With r2SCAN+rVV10, we obtain for BaAl₂Te₄ (P4/nbm) a net moment per formula unit of 0.00 μB.
Calculations on perovskite-type ScRh₃B with r²SCAN yield a net moment per formula unit of 0.00 μB.
With r2SCAN+rVV10, we obtain for CsScTe₂ (I4/mcm) a net moment per formula unit of 0.00 μB.
With PBE, we obtain for LaMg2Pd (Cmcm) a net moment per formula unit of 0.00 μB.
With HSEsol, we obtain for ZnIn2Te4 (I-4) a net moment per formula unit of 0.00 μB.
With r²SCAN, we obtain for La₂Si₂O₇ (C2/m) a net moment per formula unit of 0.00 μB.
With r²SCAN, we obtain for In₃Se₄ (C2/m) a net moment per formula unit of 0.00 μB.
With r²SCAN, we obtain for Mg₂Pd₃F₁₅ (P1̄) (remark: the magnetic order is undecided) a net moment per formula unit of 1.0 μB.
Calculations on Ta3NbMn2Ru6 (I4mm) with PBEsol (remark: another spin order may be lower) yield a net moment per formula unit of 8.76 μB.
Calculations on HfSiS₃ (P2₁/m) with r2SCAN+rVV10 yield a net moment per formula unit of 0.00 μB.
With r²SCAN, we obtain for CoNi₁₅Al₄ (P4/mmm) a net moment per formula unit of 7.98 μB.
With r²SCAN, we obtain for LaMo5ReSe2S6 (P1) a net moment per formula unit of 0.00 μB.